DFT results

compound; space group; system; functional; result
Nb4GaC3; P63/mmc; +1.6% biaxial strain in the (0001) plane, other dimensions held; PET-MAD-S 1.6 (machine-learned potential); "energy relative to the unstrained cell 8.972 meV/atom; mean in-plane stress, positive in tension 6.835 GPa"
AuCoO2; P63/mmc, hexagonal; -2.25% [0001] uniaxial strain, lateral dimensions fixed; r²SCAN+rVV10; "energy relative to the unstrained cell 8.728 meV/atom; uniaxial stress, positive in tension -11.88 GPa"
Ba3Au2Zn2As4; P-3m1, trigonal; +3% [1-100] uniaxial strain, lateral dimensions fixed; HSE; "energy relative to the unstrained cell 8.280 meV/atom; uniaxial stress, positive in tension 2.999 GPa"
wurtzite cadmium monoxide; -; +2% uniaxial deformation along [11-20]; GGA-PBEsol; "energy relative to the unstrained cell 0.850 meV/atom; uniaxial stress, positive in tension 0.844 GPa"
Ag2CdGeS4; I-42m; +2% uniaxial strain along [100]; PBEsol+D3(BJ); "energy relative to the unstrained cell 0.592 meV/atom; uniaxial stress, positive in tension 0.428 GPa"
In4GaN5; I-4, tetragonal; +2.4% isotropic strain within the (001) plane; SOGGA11; "energy relative to the unstrained cell 5.915 meV/atom; mean in-plane stress, positive in tension 2.601 GPa"
Ga2TeSe; P-6m2, hexagonal; -2.4% uniaxial deformation along [11-20]; r²SCAN+D3(BJ); "energy relative to the unstrained cell 4.322 meV/atom; uniaxial stress, positive in tension -2.135 GPa"
ZnTa2O6; P42/mnm; +1.5% uniaxial strain along [001]; r²SCAN; "energy relative to the unstrained cell 2.267 meV/atom; uniaxial stress, positive in tension 4.201 GPa"